crystal; space group; method; remark; formation energy from the elements [eV/atom]; experiment
Nd7Cu8O16 (neodymium copper oxide); I4/mmm; DFT (r2SCAN); -; -2.17; -
BN; F-43m; DFT (r2SCAN); -; -1.32; formation enthalpy = -266.8 kJ/mol (cubic (c-BN), 298 K, fluorine combustion calorimetry)
Cs2PdBi2; Cmcm; DFT (PBEsol); -; -0.40; -
CaPt2Ga2; P4/nmm; DFT (r2SCAN); -; -0.95; -
Ru2N (ruthenium nitride); Pnnm; DFT (r2SCAN); -; 0.41; -
La4Se2Br3; P-3m1; r2SCAN+rVV10; -; -2.04; -
Hf2Zr2CN3; Pmmm; DFT (PBEsol); -; -1.70; -
Ba2Sr2ZnAu intermetallic; P-4m2; AM05; doubtful: it includes the strain energy of another functional's geometry; -0.17; -